Computed values

## Rb6Te5Se [#157]
DFT-HSE06 results
unit cell volume: 564.6 Å³
number of atoms in the cell: 12